{"formula": "Al2Re4Ce", "sg": "Cmmm", "xc": "DFT-PBE", "density [g/cm³]": 12.15, "energy above competing phases [meV/atom]": 75, "cohesive energy [eV/atom]": 6.24, "states at Fermi level [per eV per atom]": 0.98}
{"formula": "NiOsO4", "sg": "Cmcm", "xc": "DFT-r2SCAN", "theoretical band gap [eV]": 0.65}
{"formula": "MgGeN2", "sg": "R-3m", "case": "+3% biaxial strain in the (0001) plane", "xc": "PBEsol on HSE06 bands + spin-orbit coupling", "electron mobility at 300 K (mean over directions) [cm²/(V s)]": 301.3, "electron mobility at 300 K (in the strained plane, on average) [cm²/(V s)]": 346.7, "electron mobility at 300 K (normal to the strained plane) [cm²/(V s)]": 210.4, "hole mobility at 300 K (mean over directions) [cm²/(V s)]": 34.96, "hole mobility at 300 K (in the strained plane, on average) [cm²/(V s)]": 6.922, "hole mobility at 300 K (normal to the strained plane) [cm²/(V s)]": 91.03}
{"formula": "KCdN3O6", "sg": "R3", "xc": "DFT-r2SCAN", "density [g/cm³]": 3.20, "energy above competing phases [meV/atom]": 112, "cohesive energy [eV/atom]": 3.73}
{"formula": "ScCs3As2", "sg": "Ibam", "xc": "DFT-HSE06", "theoretical band gap [eV]": 1.27}
{"formula": "Sn7HfBa8O24", "sg": "R-3m", "xc": "DFT-r2SCAN", "volume [Å³ per atom]": 14.2}
{"formula": "Hf2ZrNbN4", "sg": "I-4m2", "xc": "SevenNet-l3i5 (machine-learned potential)", "lowest optical phonon at the zone centre (negative if imaginary) [cm⁻¹]": 104.1}
{"formula": "CaNaSb", "sg": "Pnma", "xc": "r²SCAN+rVV10", "density [g/cm³]": 3.57, "cohesive energy [eV/atom]": 3.01}
{"formula": "BeFeB", "sg": "P4/nmm", "xc": "DFT-r2SCAN", "net moment [μB per atom]": 0.00}
{"formula": "CsNa2Pb2F7", "sg": "I4/mmm", "xc": "DFT-r2SCAN", "density [g/cm³]": 5.18, "energy above competing phases [meV/atom]": 64, "cohesive energy [eV/atom]": 3.91}
{"formula": "Na2PdF4", "sg": "P4/mmm", "xc": "a learned potential, on a structure that the potential relaxed and DFT didn't", "volume by a learned potential, on a structure that it relaxed and DFT didn't [Å³ per atom]": 13.80, "formation energy by a learned potential, on a structure that it relaxed and DFT didn't [eV per atom]": -2.217, "energy above rivals by a learned potential, on a structure that it relaxed and DFT didn't [meV per atom]": 96}
{"formula": "3R-MoS2", "sg": "R3m", "case": "sheet, 2 layers", "xc": "vdW-DF2", "cleavage energy [J/m²]": 0.33}
{"formula": "MnPbTeI2", "sg": "P3m1", "xc": "r²SCAN+rVV10", "largest atomic moment [μB]": 4.53, "magnetisation [T]": 0.00, "lead of parallel spins over the best other order [meV per magnetic atom]": -1}
{"formula": "NaRbCsP", "sg": "F-43m", "xc": "r²SCAN+rVV10", "density [g/cm³]": 3.61, "energy above competing phases [meV/atom]": 72, "cohesive energy [eV/atom]": 1.88}
{"formula": "Sn3ZnO4", "sg": "P4mm", "xc": "DFT-HSE06", "theoretical smallest direct gap [eV]": 2.379}
{"formula": "LiNi2Al4", "sg": "P4/mmm", "xc": "DFT-r2SCAN", "net moment [μB per atom]": 0.00}